- Ca3NiSi3 (space group C2/m): DFT-r2SCAN shortest Ni–Si bond length 2.38 angstrom, Si–Si nearest-neighbor distance 2.43 angstrom, shortest Ca–Si bond length 2.93 angstrom
- PbTi3O7 (100) (P2_1/m)/SnTe (110) (Fm-3m): r²SCAN+rVV10 interface separation energy 0.52 J m-2, shortest nearest-neighbor distance across the interface 2.07 angstrom, dipole-induced potential shift at the interface -1.07 eV
- Mn2IrS6 (space group P-1): r²SCAN+rVV10 stiffness coefficient c11 164 GPa, stiffness coefficient c12 19.0 GPa, stiffness coefficient c13 28.6 GPa, stiffness coefficient c22 47.4 GPa, stiffness coefficient c23 39.4 GPa, stiffness coefficient c33 84.3 GPa
- Rb2TlAlO4 (space group I-4): DFT-HSE06 calculated bandgap 3.3 eV
- Zr4Ni2In5 (space group P2/m): DFT-r2SCAN stiffness coefficient c46 2.1 GPa
- Cs2CeBi2S6 (space group C2/m): r²SCAN+rVV10 Vzz(Cs) -12.3 ×10²¹ V/m², asymmetry parameter of the electric field gradient at Cs 0.13, abs(CQ) for Cs 1.02 MHz, highest pure quadrupole resonance frequency of cesium 0.219 MHz, Vzz(Ce) 6.76 ×10²¹ V/m², asymmetry parameter of the electric field gradient at Ce 0.11
- KTiBr3 (space group P1): r²SCAN+U+rVV10 effective electron mass in the a direction 27 m_e
- KPd2O3 (space group R-3m): r²SCAN + spin-orbit coupling (remark: The undoped crystal's own electrons and holes change the coefficient by 10 μV/K or more up to 10¹⁹ per cm³ at 600 K and up to 10²⁰ at 900 K, and the second set's often at heavier doping and lower temperature too. Those values hang on the gap, and on giving electrons and holes the same relaxation time. r2SCAN usually makes a gap too narrow. HSE06 gives these bands a gap of 1.71 eV) Seebeck coefficient S of the undoped material at 300 K 384 μV/K, Seebeck coefficient S of the undoped material at 600 K 177 μV/K, Seebeck coefficient S of the undoped material at 900 K 133 μV/K
- Cd3Ga3Si2SbO14 (space group P321): GW (G0W0 from r²SCAN) calculated minimum direct band gap 4.396 eV, median optical transition energy 12.22 eV
- CaPdPb (space group P-62m): DFT-r2SCAN plasma frequency 3.68 eV, root-mean-square Fermi velocity 5.10 ×10⁵ m/s, λ × ρ0 21.0 ×10⁻¹⁶ Ω m², lowest Drude plasma frequency 3.36 eV, ωp,max 4.25 eV, ρλ product along the best axis 17.9 ×10⁻¹⁶ Ω m²
- PbSiGe2 (space group C2/m): DFT-PBEsol Debye temperature ΘD from the average sound velocity 251.5 K
- La6Sn3Se2 (space group I4/mmm): DFT-r2SCAN near-Fermi-level density of states (DOS, window half-width ≈ 0.4 eV) 0.577 states/eV per atom